Calculated properties

crystal  space group  system  theory  remark  result
Si2Sb3  Cmce, #64  -  r2SCAN+rVV10  -  crystal density 5.01 g/cm3; formation energy ΔE_cp relative to the most competing phases 53 meV per atom; energy of cohesion 3.55 eV/atom; density of states at the Fermi energy 0.03 per eV per atom
GaVO4  C2/m, #12  Si substitutional on vanadium (Si_V)  r2SCAN with HSE06 band edges  -  N_unpaired (q = 0) 1; N_unpaired (q = -1) 0.00
Ge(BF4)2  C2, #5  -  r2SCAN+rVV10  -  distance to the convex hull 1 meV per atom; energy of cohesion 4.97 eV/atom; crystal density 3.20 g/cm3
NbCr2Si6  C222, #21  -  r2SCAN  -  largest local spin moment inside an integration sphere 0.68 Bohr magnetons
Bi12O17(CO3)  R3  (3-1-21) surface  r2SCAN  -  surface energy σ 0.56 J m-2
film of Mo3S4 on 6H-SiC (0001)  -  -  r2SCAN with HSE06 band edges  this method failed its lab check  electron injection barrier 0.51 eV; hole injection barrier 2.40 eV
YScB4  P6/mmm  Ca substituting for Y, 1 in 9  PET-OMat-S (machine-learned potential)  -  substitution energy 1.42 eV
Co7Pt3  C2/m, #12  -  r2SCAN  -  fractional change in magnetic moment per fractional change in volume 0.34; hydrostatic bulk modulus 212 GPa
Gd2NBr3  P-1  at 600 K  r2SCAN+rVV10  -  κ_L ∥ a (within one 100 nm grain) 0.46 W/(m K); intragrain lattice thermal conductivity along b for a grain size of 100 nm 0.49 W/(m K); intragrain lattice thermal conductivity along c for a grain size of 100 nm 0.68 W/(m K)
Gd2GeCl2  P-3m1, #164  -  HSE06  -  computed monolayer band gap 0.55 eV
CdTe  P6422  Te on Cd's site  r2SCAN+rVV10 with HSE06 band edges  -  N_unpaired (q = +2) 0.00; N_unpaired (q = +1) 1; N_unpaired (q = 0) 0.00; N_unpaired (q = -1) 1
CaPdSi  Pnma, #62  -  r2SCAN  -  reflection dip wavelength λ_dip 510 nm; R at the reflectance dip 33 %